{"compound": "NaMoO2", "space_group": "R-3m", "system": "on the lattice of NaCoO2", "method": "GGA-PBEsol", "near-Fermi-level density of states (DOS, window half-width ≈ 0.2 eV) [states/eV per atom]": 0.317, "⟨vF⟩ [10⁵ m/s]": 6.382}
{"compound": "NaV2O5", "space_group": "C2/m", "method": "r2SCAN+U", "ρ [g/cm³]": 3.59, "energy relative to competing phases [meV atom⁻¹]": 36, "observed": "NaV2O5 (α', Pmn21): density 3.47 g/cm³ (X-ray density from lattice constants)"}
{"compound": "NiCo(SeO3)2", "space_group": "P21/c", "method": "r²SCAN", "ρ [g/cm³]": 5.57, "energy relative to competing phases [meV atom⁻¹]": 28, "cohesive energy [eV atom⁻¹]": 4.12}
{"compound": "Ca3AlSb3", "space_group": "Cmce", "system": "gap: HSE06, wavelength: 589, thickness: 500", "method": "r2SCAN+rVV10", "computed Kane energy parameter of the lowest vertical band-to-band transition [eV]": 0.00}